DFT results

According to r2SCAN, tetragonal HfPd2Au3 (P4/mmm) has a net magnetic moment of 0.00 μB per atom.
At the MS-PBEl level, rhombohedral BaCuF6 (R-3m) shows a net magnetic moment of 0.12 μB per atom.
At the r2SCAN level, tetragonal Zr3AuGa (P42nm) (remark: the magnetic order is undecided) shows a net magnetic moment of 0.15 μB per atom.
According to r2SCAN, Hf10Ga3Sn2C6 (P-6m2) has a net magnetic moment of 0.00 μB per atom.
At the r2SCAN+rVV10 level, monoclinic CuMnTe4 (P2/m) shows a net magnetic moment of 0.63 μB per atom.
At the r2SCAN+rVV10 level, trigonal TiCoNi2Sb4 (P-3m1) (remark: the magnetic order is undecided) shows a net magnetic moment of 0.00 μB per atom.
According to r2SCAN, tetragonal Y4ZrIn5 (P4/mmm) has a net magnetic moment of 0.00 μB per atom.
At the r2SCAN+rVV10 level, Cs2GdYS4 (P-3m1) shows a net magnetic moment of 0.00 μB per atom.
According to r2SCAN+rVV10, trigonal RbNaTcCl6 (P-31c) has a net magnetic moment of 0.00 μB per atom.
At the r2SCAN+rVV10 level, triclinic CrRuO5 (P-1) shows a net magnetic moment of 0.14 μB per atom.
According to r2SCAN+rVV10, tetragonal CsAgIn4 (P4/nmm) has a net magnetic moment of 0.00 μB per atom.
According to r2SCAN, monoclinic magnesium metaborate (C2/c) has a net magnetic moment of 0.00 μB per atom.
According to r2SCAN, tetragonal K4OI2 (I4/mmm) has a net magnetic moment of 0.00 μB per atom.
According to r2SCAN, rhombohedral GaSn2Bi (R3m) has a net magnetic moment of 0.00 μB per atom.
According to r2SCAN, orthorhombic Li2CaRuF8 (Cmmm) has a net magnetic moment of 0.00 μB per atom.
At the r2SCAN+rVV10 level, hexagonal ZrMo31S64 (P-6m2) shows a net magnetic moment of 0.00 μB per atom.
At the r2SCAN level, trigonal AlMo4N5 (P3m1) shows a net magnetic moment of 0.00 μB per atom.